{"compound": "rhombohedral IrF₃", "space_group": "#167", "method": "PET-OMAD-S (machine-learned potential)", "cell volume V (hexagonal axes) [Å³]": 289.8, "number of atoms in the cell": 24}
{"compound": "monoclinic Y₆Cu₂N", "space_group": "#14", "method": "DFT (r2SCAN)", "cell volume [Å³]": 427.5, "number of atoms in the cell": 18}
{"compound": "KAg3ZrSe4", "space_group": "P-43m", "method": "HISS", "conventional cell volume [Å³]": 277.0, "number of atoms in the cell": 9, "volume per atom [Å³]": 30.77}
{"compound": "Ta4CN3", "space_group": "Pm-3m", "method": "DFT (PBE)", "cell volume V (8 atoms) [Å³]": 87.15}
{"compound": "orthorhombic CsGeB₃O₇", "space_group": "#33", "method": "vdW-DF3-opt2", "volume of the conventional unit cell [Å³]": 651.4, "number of formula units Z": 4}
{"compound": "TiRhCu4", "space_group": "F-43m", "method": "DFT (r2SCAN)", "unit-cell volume (24 atoms) [Å³]": 299.8}
{"compound": "hexagonal Nb₄C₃Hf", "space_group": "#194", "method": "DFT (PBEsol)", "conventional cell volume [Å³]": 213.9, "number of formula units Z": 2}
{"compound": "3C-AlN", "method": "DFT (r2SCAN)", "unit cell volume [Å³]": 83.29, "number of atoms in the cell": 8, "volume per atom [Å³]": 10.41}